DFT results

r2SCAN meta-GGA run on MgTi4Ir5 (#123) finished: electrons per atom (filled shells, Ti 3d) = 2.8, band centre from the Fermi level (filled shells, Ti 3d) = -3.16 eV, electrons per atom (filled shells, Ir 5d) = 8.1, band centre from the Fermi level (filled shells, Ir 5d) = -3.62 eV
r2SCAN meta-GGA run on Fe3Ni12Pd (#123) finished: nearest neighbours (Fe–Ni) = 2.45 Å, nearest neighbours (Ni–Ni) = 2.47 Å, nearest neighbours (Ni–Pd) = 2.51 Å